Simulation summary

formula, symmetry, method, magnetic moment per formula unit [μB]
CoWO4·H2O, C2/m, r²SCAN+U, 0.00